DFT results

- C7H4Br2Se (P21/m): HSE06+D3(BJ) conventional cell volume (Z = 2) 397.4 Å³
- Ru8CoRhNi6 (Cm): r²SCAN conventional cell volume (32 atoms) 396.3 Å³
- rock-salt NbC (Fm-3m): r²SCAN+rVV10 conventional cell volume (Z = 4) 89.60 Å³, volume per atom 11.20 Å³
- Hf3Sb (Pm-3m): rev-vdW-DF2 conventional cell volume 84.22 Å³, number of formula units Z 1, volume per atom 21.05 Å³